DFT results

K2WO4 (C2/m) by PBE0 -> calculated smallest direct band-gap energy E<sub>g</sub>,dir 7.07 eV